Task: estimate the MACE-MPA-0 (machine-learned potential) result for monoclinic MgHfTa₂O₈ (#3).
Answer: unit cell volume 142.9 Å³ and number of formula units Z 1

Task: estimate the GGA-PBEsol result for tetragonal Sc₂GeSi₂ (#127).
Answer: unit cell volume 174.1 Å³, number of atoms in the cell 10 and volume per atom 17.41 Å³

Task: estimate the DFT-LDA result for Zr₂BS MAX phase.
Answer: unit cell volume (Z = 2) 125.9 Å³

Task: estimate the r²SCAN+D3(BJ) result for tetragonal Y₃CuAg₂ (#123).
Answer: unit cell volume (6 atoms) 134.0 Å³ and volume per atom 22.33 Å³

Task: estimate the r2SCAN meta-GGA result for orthorhombic La₂Ga₃ (#63).
Answer: unit cell volume 512.8 Å³ and number of formula units Z 4

Task: estimate the RPBE result for tetragonal NaCuO (#139).
Answer: unit cell volume (24 atoms) 399.3 Å³

Q: What does r2SCAN meta-GGA give for Li11BiO7 (C2/c)?
A: The unit cell volume is 1429 Å³ and the number of atoms in the cell is 152.

Q: What does r2SCAN meta-GGA give for trigonal LiAlGe₂Si₅As₂ (#156)?
A: The unit cell volume (Z = 1) is 234.6 Å³.

Q: What does GGA-PBEsol give for ZrAl6 (Fm-3m)?
A: The unit cell volume is 516.7 Å³ and the number of formula units Z is 4.

Q: What does r2SCAN meta-GGA give for Ga2B2NAs3 (Cm)?
A: The unit cell volume (Z = 2) is 244.5 Å³.

Q: What does GGA-PBEsol give for orthorhombic ScZr₂Cu₃Al₃ (#38)?
A: The unit cell volume is 292.3 Å³ and the number of atoms in the cell is 18.

Q: What does DFT-LDA give for FeCo2Rh (I-4m2) (remark: doubtful)?
A: The unit cell volume is 86.13 Å³ and the number of formula units Z is 2.

Task: estimate the GGA-PBE result for YScP2O8 (I-4m2).
Answer: unit cell volume 277.9 Å³ and number of atoms in the cell 24

Task: estimate the vdW-DF2 result for La2NiGa4Ge2 (I4/mmm).
Answer: unit cell volume (Z = 2) 424.1 Å³

Q: What does r2SCAN meta-GGA give for MgSc2Cl6 (Fdd2)?
A: The unit cell volume is 1680 Å³ and the number of atoms in the cell is 72.

Q: What does GGA-PBEsol give for stannite-type Ag₂ZnGeSe₄?
A: The unit cell volume (Z = 2) is 387.6 Å³ and the volume per atom is 24.23 Å³.